Simulation summary

Task: estimate the r2SCAN meta-GGA result for Y$_{6}$ZrS$_{8}$ (Fm-3m).
Answer: elastic constant (C11) 215 GPa, elastic constant (C12) 25.6 GPa and elastic constant (C44) 32.0 GPa

Task: estimate the r2SCAN meta-GGA result for a (20-1)-oriented surface of Ca$_{2}$CuF$_{8}$ (C2/m) (terminated by F over F and Ca) (remark: The electron affinity lies outside the usual range, so it may be wrong).
Answer: moment within spheres of topmost atoms (Cu) 0.60 μB

Task: estimate the r2SCAN meta-GGA result for β-sodium disulphide.
Answer: highest polar longitudinal frequency 280 cm-1

Task: estimate the r2SCAN+U result for Rb$_{2}$Co(SO$_{4}$)$_{2}$·6H$_{2}$O (P2$_{1}$/c).
Answer: Curie Weiss temperature 0.048 K

Task: estimate the HSE06 hybrid DFT result for Tl$_{2}$AuAsBr$_{6}$ (P1).
Answer: theoretical least direct gap 2.52 eV, theoretical band gap with spin-orbit coupling 2.36 eV and theoretical least direct gap with spin-orbit coupling 2.39 eV

Q: What does r2SCAN+rVV10 give for Fm-3m Al(111) on Fm-3m K2Te(111)?
A: The shortest distance across is 2.80 Å and the interface dipole is 1.81 eV.

Q: What does r2SCAN+D3(BJ)-ATM give for a (110)-oriented surface of VMo (Fd-3m) (d$_{slab}$ = 17.2 Å)?
A: The density of states within about 0.2 eV of the Fermi level is 0.896 states/eV per atom.

Task: estimate the r2SCAN meta-GGA result for a (110)-oriented surface of AgGe$_{2}$P$_{3}$ (Cmc2$_{1}$).
Answer: surface ionization energy 4.68 eV

Task: estimate the r2SCAN meta-GGA result for Bi$_{2}$TaAsO$_{8}$ (P2/c).
Answer: mean distance from the As site to its 4 nearest neighbours 1.705 Å

Task: estimate the r2SCAN meta-GGA result for Cs$_{2}$Ac$_{2}$IrO$_{7}$ (R-3c).
Answer: volume 17.6 Å³ per atom

Task: estimate the r2SCAN+SOC result for NbFeCoZn (F-43m).
Answer: orbital moments (spins along c, Fe) 0.050 μB, orbital moments (spins along c, Co) 0.061 μB and orbital moments (spins along a, Co) 0.055 μB

Task: estimate the r2SCAN+rVV10 shifted to the HSE06 gap result for PuNaBr4 (C2/m).
Answer: onset of direct absorption at 1 per μm 3.89 eV, theoretical onset above band gap 0.47 eV, onset of direct absorption at 10 per μm 5.80 eV, direct absorption at 589 nm 0.00 per μm and efficiency of an ideal solar cell 0.5 μm thick by direct absorption 0.3 %